[r2SCAN meta-GGA] hexagonal gadolinium manganese copper phosphide (Gd2Mn3Cu9P7) (space group #174): solar absorptance of an opaque sample = 51 %, luminous transmittance of a 10 nm thick film = 23 %, spectral extent of optical hyperbolicity = 0.00 eV, mean imaginary part of the interband dielectric function from 800 to 2500 nm = 17
[r2SCAN+rVV10] In2S (space group P31m): solar absorptance of an opaque sample = 43 %, luminous transmittance of a 10 nm thick film = 21 %, spectral extent of optical hyperbolicity = 0.00 eV, mean imaginary part of the interband dielectric function from 800 to 2500 nm = 39